Computed values

Formula; Symmetry; Functional; Result
In1 Mo3; P4/mmm; DFT (r2SCAN); cell volume (Z = 1) 68.21 Å³
Se4 W1 Zr1; P2/m; r²SCAN+rVV10; unit cell volume (Z = 1) 135.4 Å³
Ca3 Mn1 Re1 Se7; I4mm; DFT (PBEsol); "cell volume V 579.0 Å³; number of atoms in the cell 24"
Ga7 Sr2 Zn1; P-4m2; r²SCAN+rVV10; "volume of the unit cell (Z = 1) 203.3 Å³; volume per atom 20.33 Å³"
TaMo3N4; C2/m; PET-OMAD-S (machine-learned potential); "unit cell volume 160.3 Å³; number of formula units Z 2"
As2 Mg3 O2 Sr2; I4/mmm; MACE-MPA-0 (machine-learned potential); "unit-cell volume (18 atoms) 334.2 Å³; volume per atom 18.56 Å³"
Bi3 P1 Sc4; Cmmm; DFT (PBEsol); "cell volume (16 atoms) 384.8 Å³; volume per atom 24.05 Å³"
Cs2 Cu1 O2; P6/mmm; r²SCAN+U+rVV10; cell volume (15 atoms) 454.5 Å³
Hf2ZrAlN; Cmcm; DFT (r2SCAN); "volume of the unit cell 337.4 Å³; number of formula units Z 4"
Si; -; GFN1-xTB (tight binding); cell volume V (8 atoms) 175.9 Å³
C1 In1 Ti2; R-3m; DFT (PBEsol); cell volume (hexagonal axes, Z = 3) 176.3 Å³
Gd3Fe2Co9Ni4; P6/mmm; DFT (r2SCAN); "cell volume 250.7 Å³; number of formula units Z 1; volume per atom 13.93 Å³"
Sn; P6_3/mmc; r²SCAN+D3(BJ); volume of the conventional unit cell (8 atoms) 278.7 Å³
Fe1 O7 S1; P-1; r²SCAN+rVV10; cell volume (18 atoms) 235.1 Å³
orthorhombic CaTiO3; Pnma; r²SCANh; "unit-cell volume 221.2 Å³; number of formula units Z 4"
Pd7 Sn1; Fm-3m; DFT (r2SCAN); "unit cell volume 494.5 Å³; number of atoms in the cell 32; volume per atom 15.45 Å³"
B2 ZrCo; Pm-3m; DFT (r2SCAN); conventional cell volume (Z = 1) 33.06 Å³
Ba1 N4 W1 Zr1; Pna2_1; DFT (r2SCAN); unit cell volume (Z = 4) 513.2 Å³
S2 Se1 Zr3; R32; DFT (LDA); "unit cell volume (hexagonal axes) 319.4 Å³; number of formula units Z 3"
Au2HgGeS2Se2; C2; hybrid DFT (HSE06); volume of the unit cell (Z = 2) 481.4 Å³
Au2 Br1 Cl1; Pmma; r²SCAN+rVV10; "unit cell volume 208.8 Å³; number of atoms in the cell 8"
Fe5 O6; P-1; r²SCAN+U; "unit cell volume 117.9 Å³; number of formula units Z 1"
Ba3 Ga4 Zn1; Pmmn; DFT (r2SCAN); cell volume V (16 atoms) 479.0 Å³
LiSrAlSb2; P2/m; DFT (r2SCAN); unit-cell volume (10 atoms) 280.4 Å³